DFT results

Sc4RuCu2Al (space group R-3m, rhombohedral) was studied in r²SCAN, where its Sc 3d orbital occupancy per atom equals 1.9, its DOS-weighted average of E − EF over occupied Sc 3d states equals -1.93 eV, its Ru 4d orbital occupancy per atom equals 7.6, its DOS-weighted average of E − EF over occupied Ru 4d states equals -2.09 eV, its Cu 3d orbital occupancy per atom equals 9.7 and its DOS-weighted average of E − EF over occupied Cu 3d states equals -3.25 eV.